Computed values

BaZrP2 (R-3m) by HSE -> calculated energy gap 0.00 eV
NbO deposited on β-Ga2O3(100) by r²SCAN -> specific interface energy γi -2.04 J m-2
PbPo (Fm-3m) by r²SCAN -> bulk modulus K 39 GPa
BaAgNpO5 (C2/c) by r²SCAN -> hole mass along an axis tilted 5° from [101] 2.4 m0, hole effective mass along the b axis 5.8 m0, hole mass along an axis tilted 8° from [10−1] 6.1 m0
C14H11Cl3N4O2 (P-1) by r²SCAN+rVV10 -> closest C–H contact distance 1.08 angstrom, closest C–O contact distance 1.22 angstrom, closest C–N contact distance 1.32 angstrom, shortest C–C bond length 1.38 angstrom, closest C–Cl contact distance 1.69 angstrom
Sn2SeTe (R-3m) by GGA-PBEsol -> lowest q = 0 optical phonon frequency ν_opt (minus sign if imaginary) 26.74 cm-1
Cs2Sb3O(PO4)3 (P-1) by r²SCAN -> ω_max 1179 cm-1, maximum ωLO(Γ) 1179 cm-1, mean vibrational frequency 414 cm-1, Debye temperature θD from the average phonon frequency 794 K, maximum phonon gap 169 cm-1, zero-point vibrational energy 76.9 meV/atom
SrPd4Al6 (P-6m2) by r²SCAN -> Sr 4d PDOS at EF (states/eV/Sr atom) 0.35, Pd 4d PDOS at EF (states/eV/Pd atom) 0.15, Al 3p PDOS at EF (states/eV/Al atom) 0.28
C14H20MnN2O10 (P-1) by r²SCAN+rVV10 -> elastic constant C24 3.2 GPa, elastic constant C25 -1.6 GPa, elastic constant C26 1.2 GPa, elastic constant C34 6.7 GPa, elastic constant C35 -1.5 GPa, elastic constant C36 0.9 GPa
SnHgSe2 (R3m) by LDA -> elastic stiffness constant C33 40.07 GPa, elastic stiffness constant C44 8.69 GPa, Poisson's ratio (Voigt–Reuss–Hill average) 0.338
EuMgCd (P-62m) by r²SCAN -> EFG tensor eigenvalue Vzz for Eu 2.98 ×10²¹ V/m², asymmetry parameter of the electric field gradient at Eu 0.59, abs(CQ) for Eu 65.0 MHz, highest Eu NQR frequency 18.4 MHz, EFG tensor eigenvalue Vzz for Mg 0.32 ×10²¹ V/m², asymmetry parameter of the electric field gradient at Mg 0.61
MgCdSeTe (Cc), (010) slab, film 8.8 angstroms in thickness by GGA-PBEsol -> surface IP 5.82 eV